First-principles data

With r2SCAN, we obtain for La2FePtSi4 (Amm2) a density of 6.97 g/cm³. With r²SCAN+rVV10, we obtain for Fr2Cu2HfSe4 (C222, #21) an energy above hull of 3 meV/atom, a density of 6.86 g/cm³ and a formation energy with spin-orbit coupling of -1.128 eV/atom. With r2SCAN, we obtain for CaCo2RhSi2 (Imma, #74) a formation energy of -0.61 eV per atom. Experimentally, Kr (fcc, Fm-3m) at ambient pressure has an exciton binding energy of 1.53 eV (Wannier series Rydberg from n>1 states; n=1 exciton deviates, exciton series spectra). Experimentally, Kr (solid, Fm-3m) at ambient pressure has a refractive index of 1.367 (at 589 nm, 67 K). Calculations on krypton (Im-3m, #229) (pressure: 3 GPa) with HSE06+BSE yield a binding energy of the lowest direct exciton of 1.081 eV, an energy of the lowest bright exciton of 7.835 eV and a refractive index at 589 nm with excitons of 1.655. Calculations on Li4Sc3GaS8 (R-3m) with HSE06 yield a calculated band gap with spin-orbit coupling of 1.64 eV. With r²SCAN with HSE06 band edges, we obtain for Nb incorporated on the Mo sublattice in β-RbSmMo2O8 (remark: further charges may be stable) an emission width at 300 K (electron capture at charge 0) of 0.70 eV. Calculations on Ni2IrSn4 (C2/m, #12) with r2SCAN yield a plasma frequency of 4.82 eV, a rms Fermi velocity of 6.01 ×10⁵ m/s, a resistivity times mean free path of 13.3 ×10⁻¹⁶ Ω m², a lowest plasma frequency of 3.35 eV, a highest plasma frequency of 5.79 eV and a resistivity times mean free path along best axis of 9.59 ×10⁻¹⁶ Ω m². In the lab, LiInSe2 (orthorhombic, Pna21) shows a density of 4.47 g/cm³. With r²SCAN+rVV10, we obtain for chalcopyrite LiInSe2 (I-42d) a shear modulus of 14.7 GPa, a Young's modulus of 38.8 GPa, a Poisson ratio of 0.32, a density of 4.49 g/cm³, a hydrostatic bulk modulus of 35.7 GPa and a universal anisotropy index of 1.2. Calculations on CaCuAs2 (Cmcm, #63) with r2SCAN yield a states at the Fermi level of 0.27 per eV per atom. Calculations on Mg8Zn (I4/mmm, #139) with r2SCAN yield a mean Bader charge (Mg) of 0.39 e and a mean Bader charge (Zn) of -3.08 e. With r²SCAN+rVV10, we obtain for a (10-11) slab of barium orthothiophosphate (P-3m1, #164) (top layer 2 S, then Ba, from the bulk band edges) a surface ionization energy of 5.51 eV. With r²SCAN+U shifted to the HSE06 gap, we obtain for Cr4O3F9 (P1, #1) a refractive index at 589 nm (at 45° from c) of 1.31, a refractive index at 589 nm (at 47° from c) of 1.93 and a refractive index at 589 nm (at 13° from a) of 2.55.